First-principles data

Crystal, Space group, Functional, Result
Sc2CuGa2, P4/mbm, r²SCAN, unsigned quadrupole coupling constant (QCC) of Cu 3.19 MHz; highest-frequency Cu NQR line 1.59 MHz; electric field gradient (EFG) Vzz at gallium nuclei -7.39 ×10²¹ V/m²; Ga quadrupolar asymmetry parameter ηQ 0.03; unsigned quadrupole coupling constant (QCC) of Ga 30.6 MHz; highest-frequency Ga NQR line 15.3 MHz
PdSn, P2_13, GGA-PBEsol, density of states within about 0.2 eV of the Fermi energy 0.303 states/eV per atom
Rb3SnBr7, Cm, r²SCAN+rVV10, Br 4p-band center vs. VBM (occupied states) -1.36 eV
Zr2Bi, Cmcm, r²SCAN, Zr-4d N(EF) per eV per Zr atom 0.90; Bi-6s N(EF) per eV per Bi atom 0.023; Bi-6p N(EF) per eV per Bi atom 0.11